{"formula": "In6Zr5Hf", "sg": "Immm, orthorhombic", "xc": "r2SCAN meta-GGA", "average Bader charge of Hf [e]": 0.78, "average Bader charge of Zr [e]": 0.88, "average Bader charge of In [e]": -0.86}
{"formula": "Cu2Yb", "sg": "Imma, orthorhombic", "xc": "r2SCAN meta-GGA", "elastic constant C11 [GPa]": 132, "elastic constant C12 [GPa]": 48.9, "elastic constant C13 [GPa]": 74.0, "elastic constant C22 [GPa]": 111, "elastic constant C23 [GPa]": 49.4, "elastic constant C33 [GPa]": 124}
{"formula": "MgZnS2", "sg": "I-42d", "case": "at 600 K", "xc": "r2SCAN meta-GGA", "phonon thermal conductivity in the a direction inside one 100 nm grain [W m⁻¹ K⁻¹]": 3.5, "κL along b in a single 100 nm grain [W m⁻¹ K⁻¹]": 3.5, "lattice thermal conductivity along the c axis within a single 100 nm grain [W m⁻¹ K⁻¹]": 3.8}
{"formula": "ordered In0.875Al0.125P", "sg": "F-43m, cubic", "xc": "r2SCAN+rVV10", "average linear thermal expansivity at T = 300 K [ppm/K]": 4.4, "mean CLTE, 300 K to 1000 K [ppm/K]": 5.1, "direction-averaged linear thermal expansivity at 300 K from a full quasi-harmonic calculation [ppm/K]": 4.4, "average Gruneisen parameter at 300 K": 0.63, "isochoric temperature derivative of pressure at 300 K [MPa/K]": 0.94, "volumetric expansion from zero-point vibrations relative to the static lattice [% of volume]": 0.40}
{"formula": "CsUP2O8", "sg": "C2/m, monoclinic", "xc": "HSE06 hybrid DFT", "max. abs. magnetic moment per U atom (within atomic spheres) [Bohr magnetons]": 0.88}
{"formula": "AuNaP", "sg": "C2/m, monoclinic", "xc": "r2SCAN meta-GGA", "interband ε2 at 0.5 eV": 6.3, "interband ε2 at 0.75 eV": 9.6, "interband ε2 at 1 eV": 7.3, "interband ε2 at 1.25 eV": 6.7, "interband ε2 at 1.5 eV": 5.3, "interband ε2 at 2 eV": 8.8}
{"formula": "Pb7Bi4Se13", "sg": "C2/m", "measured": "band gap 0.29 eV (monoclinic)", "xc": "r2SCAN+rVV10", "calculated VBM–CBM gap [eV]": 0.77}
{"formula": "AgPtSc2", "sg": "P4/mmm, tetragonal", "xc": "r2SCAN meta-GGA", "remark": "metallic, and in good metals electrons carry most of the heat", "K/μ": 2.94, "longitudinal sound velocity [km s⁻¹]": 4.34, "S-wave velocity VS [km s⁻¹]": 2.10, "average sound velocity [km s⁻¹]": 2.36, "Debye temperature θD [K]": 264, "theoretical minimum κL [W m⁻¹ K⁻¹]": 0.67}